## SeTe2Zn3 (Imm2)
Stillinger-Weber (force field) results
cell volume (12 atoms): 317.4 Å³

## ZnPSeS2 (C2/m)
HSE06+D3 results
volume of the unit cell: 400.8 Å³
number of formula units Z: 4